{"compound": "Hf3Al3C5", "space_group": "P63/mmc", "method": "r²SCAN", "plasma frequency ω_p along a [eV]": 4.43, "b-axis plasma energy ħω_p [eV]": 4.43, "plasma energy along the c direction [eV]": 0.56}